With the study of adsorption in HSE06+D4 (starting from r2SCAN+rVV10's structures), we obtain for the (010) facet of As4Se4 (P21/c) a HSE06-D4 adsorption energy of CO of -0.16 eV.